1. MnFe₂Co₃ (P4/mmm): r²SCAN net moment 2.3 μB/atom
2. Sr₂HfIrO₆ (C2/m), external pressure of 10 GPa: rSCAN net moment 0.1 μB/atom
3. FeIrPt₆ (I4/mmm): r²SCAN+SOC net moment 0.6 μB/atom
4. ScZrTiOs₃ (P6₃mc): r²SCAN net moment 0.0 μB/atom
5. VSe (P63/mmc): PBEsol (remark: not the ground state) net moment 1.0 μB/atom
6. Ti3CuC2 (P63/mmc): r²SCAN (remark: the magnetic order is undecided) net moment 0.1 μB/atom
7. MnTcF₆ (Fm3̄m), ferromagnetic: LDA+U net moment 0.2 μB/atom
8. Y₅Al₃ (P6₃/mcm): r²SCAN (remark: the magnetic order is undecided) net moment 0.0 μB/atom
9. AmRe₃O₁₂ (P6₃/m): r²SCAN net moment 0.0 μB/atom
10. RuI₃ (C2/m): rVV10 net moment 0.2 μB/atom
11. TlNiNpS₃ (P2₁/m): r²SCAN net moment 0.0 μB/atom
12. LiBH₃ (C2/m): r²SCAN net moment 0.0 μB/atom
13. Bi₂NiSiS₆ (P2₁/c): r²SCAN+rVV10 net moment 0.0 μB/atom
14. Co₂Ni₈Rh (C2/m): r²SCAN net moment 1.0 μB/atom
15. MnSb₃ (Im3̄): r²SCAN net moment 0.0 μB/atom
16. RbMg(CO3)2 (C2/c): r²SCAN net moment 0.1 μB/atom
17. Mg3Mn3V4O16 (R32): r²SCAN+U net moment 0.0 μB/atom
18. Li₄Pr₄OsMo₇O₃₂ (P1): r²SCANh (remark: 4f moments left out; the magnetic order is undecided) net moment 0.0 μB/atom
19. Ca₂VO₃ (Immm), -0.8% strain applied along the [010] axis: r²SCAN+D3(BJ) net moment 0.0 μB/atom
20. Ni2S3 (R-3c): r²SCAN net moment 0.0 μB/atom
21. HgGa2SiAs4 (I-42m): r²SCAN+rVV10 net moment 0.0 μB/atom
22. double perovskite Sr₂YTaO₆: r²SCAN net moment 0.0 μB/atom
23. Co₄Mn₂GaSi (P4/mmm), superlattice with a 1 + 1 repeat: PBEsol net moment 1.1 μB/atom
24. Co₄Pt₃ (I4/mmm), (101) facet, film 7.9 angstroms in thickness: r²SCAN net moment 1.3 μB/atom
25. Mn₂B (P6₂22): r²SCAN net moment 0.0 μB/atom
26. CaSnBi₂ (I4̄2d): r²SCAN net moment 0.0 μB/atom
27. MAX-phase Ti₂GaN: r²SCAN net moment 0.0 μB/atom
28. CrSnS₂ (R3̄m): r²SCAN net moment 0.0 μB/atom
29. Mg₂Ni₉Zn₂Ga₆ (R3̄m): r²SCAN net moment 0.0 μB/atom
30. FeGaBP₃O₁₂ (P6₃): r²SCAN+U net moment 0.0 μB/atom
31. rock salt VO: revPBE+D3 (remark: in its own antiferromagnetic order) net moment 0.0 μB/atom
32. Na₃Y₃US₈ (R3̄m): r²SCAN net moment 0.0 μB/atom